r²SCAN with HSE06 band edges predicts that H in an interstitial position in wurtzite boron nitride (in the growth that favours it most) (remark: further charges may be stable) has a formation energy with Fermi level at valence band top (charge +1) of 2.31 eV, a formation energy with Fermi level at valence band top (charge 0) of 6.02 eV and a formation energy with Fermi level at valence band top (charge -1) of 9.72 eV.
DFT-PBEsol predicts that PrRhSi [P4/nmm] (on the lattice of PrCoSi) has a theoretical band gap of 0.00 eV.
r²SCAN+rVV10 gives Hf2ZrS6 [C2/m, No. 12] an electron mass within layers of 0.44 m_e, an electron density of states mass of 1.2 m_e, an effective density of conduction states at 300 K of 3.3e+19 per cm³, a distance to the next conduction band of 0.31 eV, a hole mass of 0.87 m_e and a hole mass within layers of 1.9 m_e.
DFT-r2SCAN gives Ni9CuSn2 [P4/mmm, No. 123] a mean Bader charge (Ni) of -0.13 e, a mean Bader charge (Cu) of 0.03 e and a mean Bader charge (Sn) of 0.57 e.
DFT-r2SCAN gives AgPdSe4 [P2/m, No. 10] an interband ε2 (0.5 eV) of 19, an interband ε2 (0.75 eV) of 20, an interband ε2 (1 eV) of 29, an interband ε2 (1.25 eV) of 26, an interband ε2 (1.5 eV) of 19 and an interband ε2 (2 eV) of 15.
DFT-r2SCAN predicts that Na2ZrSe3 [C2/m] has a distance to the next valence band of 0.00 eV.
DFT-r2SCAN gives tetragonal zircon BVO [I41/amd, No. 141] (+4.5% uniaxial strain along [001]) a lowest optical phonon at the zone centre (negative if imaginary) of 26.39 cm⁻¹.
DFT-r2SCAN gives LiCdPO4 [Pna21, No. 33] a vibrational free energy (50 K) of 81 meV/atom, a vibrational free energy (100 K) of 79 meV/atom, a vibrational free energy (200 K) of 70 meV/atom, a vibrational free energy (298 K) of 54 meV/atom, a vibrational free energy (600 K) of -28 meV/atom and a vibrational free energy (1000 K) of -190 meV/atom.
r²SCAN + spin-orbit coupling gives holmium pentaphosphide [P21/m, No. 11] (remark: The undoped crystal's own electrons and holes change the coefficient by 10 μV/K or more up to 10¹⁹ per cm³ at 600 K and up to 10²⁰ at 900 K, and the second set's often at heavier doping and lower temperature too. Those values, of which some even have their sign reversed, hang on the gap, and on giving electrons and holes the same relaxation time. r2SCAN usually makes a gap too narrow. In the DFT code and without spin-orbit coupling, HSE06 gives these bands a gap of 0.67 eV) a undoped carriers of each sign (300 K) of 4e+16 per cm³, a undoped carriers of each sign (600 K) of 2.3e+18 per cm³ and a undoped carriers of each sign (900 K) of 1.3e+19 per cm³.
DFT-r2SCAN gives Pt4SeS3 [P-4m2] a rms displacement along one axis at 0 K (Pt) of 0.030 Å, a rms displacement along one axis at 0 K (Se) of 0.034 Å and a rms displacement along one axis at 0 K (S) of 0.041 Å.
DFT-r2SCAN gives the Ag_Rh + Rh_Ag antisite pair in AgRhF6 [P-1, No. 2] (charge: 0) an energy to exchange two nearby atoms of 1.65 eV.
DFT-r2SCAN predicts that CaNiGe2 [Cmcm] has a London penetration depth without defects in r2SCAN, with any correction for spin-orbit coupling of 48 nm, a coherence length without defects in r2SCAN, with any correction for spin-orbit coupling of 1356 nm, a product of λ and the phonons' mean square energy in r2SCAN, with any correction for spin-orbit coupling of 128 meV² and a logarithmic mean energy of the phonons that couple in r2SCAN, with any correction for spin-orbit coupling of 14.1 meV.
DFT-r2SCAN gives VMo2Al [P42/mmc, No. 131] a mean Bader charge (V) of 0.51 e, a mean Bader charge (Mo) of -0.65 e and a mean Bader charge (Al) of 0.79 e.
DFT-HSE06 gives Th3Sb4 [I-43d] a theoretical least direct gap of 0.58 eV.
r²SCAN+SOC predicts that La3As2Se [C2/m, No. 12] has a density of states within about 0.4 eV of the Fermi level of 0.344 states/eV per atom.
DFT-r2SCAN gives BaNi2P2 [I4/mmm] an absorption of a small sphere in water (400 to 700 nm) of 25 μm²/μm³ and an absorption of a small sphere in water (700 to 1350 nm) of 13 μm²/μm³.
r²SCAN+rVV10 gives CoSc6Te5 [C2/m, No. 12] an electrons per atom (filled shells, Te 5p) of 4.7 and a band centre from the Fermi level (filled shells, Te 5p) of -3.69 eV.
DFT-r2SCAN gives Ag6Au5Ga [Immm, No. 71] a colour CIELAB (L*) of 92, a colour CIELAB (a*) of -2, a colour CIELAB (b*) of 12 and a colour CIELAB (C*) of 12.
DFT-r2SCAN predicts that Mn2CoAl (311) [F-43m, No. 216] has a surface energy of 2.32 J/m2.
DFT (LDA) gives Cu3Au-type NbIr3 (+2% uniaxial strain along [110]) a theoretical band gap of 0.00 eV.
DFT-r2SCAN predicts that KLiBiF6 [P-31c] has an electrons per atom (filled shells, F 2p) of 5.6 and a band centre from the valence band top (filled shells, F 2p) of -3.34 eV.
r²SCAN + spin-orbit coupling gives conduction-band electrons in AuCdSb [F-43m, No. 216] (remark: The undoped crystal's own electrons and holes change the coefficient by 10 μV/K or more up to 10²¹ per cm³ at 300 K, up to 10²¹ at 600 K and up to 10²¹ at 900 K, and the second set's often at heavier doping and lower temperature too. Those values, of which some even have their sign reversed, hang on the overlap, and on giving electrons and holes the same relaxation time. r2SCAN can close a real gap. HSE06 gives these bands no gap) a Seebeck coefficient at 900 K (doping 1e+18 per cm³) of 1 μV/K, a Seebeck coefficient at 900 K (doping 1e+19 per cm³) of 1 μV/K, a Seebeck coefficient at 900 K (doping 1e+20 per cm³) of 1 μV/K and a Seebeck coefficient at 900 K (doping 1e+21 per cm³) of -4 μV/K.
r²SCAN+rVV10 predicts that NiSe4 [P21/c, No. 14] has a magnetisation of 0.049 T and a spin polarisation at Fermi level of 26 %.
r²SCAN with HSE06 band edges predicts that a substitutional N impurity at the O site in β-silver aluminate (site 4a at 0.12 0.17 0.44) has an emission width at 300 K (hole capture at charge -1) of 0.44 eV.